1. ZnSnO2 (space group P4mm): MACE-MPA-0+D3(BJ) (machine-learned potential) conventional cell volume (4 atoms) 66.01 Å³
2. TiCrC2 (space group R-3m): PBEsol conventional cell volume (hexagonal axes) 107.2 Å³, number of formula units Z 3
3. ZrCdGa2 (space group P4/mmm): vdW-DF2 conventional cell volume (Z = 1) 82.83 Å³
4. La2Ni5Pt5 (space group Pmmm): r2SCAN conventional cell volume 196.1 Å³, number of atoms in the cell 12
5. ScAlGe (space group Cmcm): r2SCAN conventional cell volume 214.4 Å³, number of formula units Z 4
6. RuNiCo2 (space group R3m): PBE conventional cell volume (hexagonal axes) 141.4 Å³, number of atoms in the cell 12
7. K4Li3Be3(BF4)F12 (space group Cc): r2SCAN+rVV10 conventional cell volume (108 atoms) 1592 Å³
8. InGaBP3 (space group Cm): PET-MAD-S 1.6 (machine-learned potential) conventional cell volume 222.0 Å³, number of atoms in the cell 12
9. MgCu2TiSe4 (space group I-4): MACE-MPA-0 (machine-learned potential) conventional cell volume (Z = 2) 377.0 Å³
10. Cd2HgZnSe2S2 (space group Pmm2): PBEsol+D3(BJ) conventional cell volume (8 atoms) 197.0 Å³
11. Hf4NiGe (space group I422): MACE-MPA-0 (machine-learned potential) conventional cell volume (Z = 2) 226.2 Å³
12. HfWC (space group P3m1): PET-MAD-S 1.6 (machine-learned potential) conventional cell volume (Z = 1) 41.54 Å³, volume per atom 13.85 Å³
13. TiIr (space group P4/mmm): PBEsol conventional cell volume (Z = 1) 29.21 Å³, volume per atom 14.60 Å³
14. Hg2Cd9 (space group P-6m2): r2SCAN+rVV10 conventional cell volume (11 atoms) 241.8 Å³, volume per atom 21.98 Å³
15. Sb4S2TeSe3 (space group Pm): r2SCAN+D3(BJ) conventional cell volume (10 atoms) 274.6 Å³
16. Ag2AsS3 (space group Imm2): SG4 conventional cell volume (12 atoms) 256.7 Å³, volume per atom 21.39 Å³
17. ScGaAl2O6 (space group Pna21): r2SCAN conventional cell volume (40 atoms) 402.4 Å³
18. PrPdAu (space group C2/m): r2SCAN conventional cell volume 267.5 Å³, number of atoms in the cell 12, volume per atom 22.29 Å³
19. Ga2Al4SbAs5 (space group P3m1): PET-OMat-S (machine-learned potential) conventional cell volume 296.4 Å³, number of atoms in the cell 12
20. Sr2La2O5 (space group Cmcm): r2SCAN conventional cell volume (Z = 4) 629.6 Å³
21. defect chalcopyrite CdGa2Te4 (space group I-4): PET-OMAD-S (machine-learned potential) conventional cell volume 438.5 Å³, number of formula units Z 2
22. Sc2AsTe (space group R-3m): LDA conventional cell volume (hexagonal axes) 256.8 Å³, number of formula units Z 3
23. face-centered cubic Sn: SCAN conventional cell volume 111.0 Å³, number of atoms in the cell 4
24. AlSi28C3 (space group I-43m): B3LYP conventional cell volume 1184 Å³, number of formula units Z 2